[the bands' velocities (r2SCAN, with PBEsol's spin-orbit correction)] Ta₃WOs [I4mm], spin-orbit: if heavy: unscreened free-carrier plasma energy (r2SCAN meta-GGA, any SOC correction included) = 4.32 eV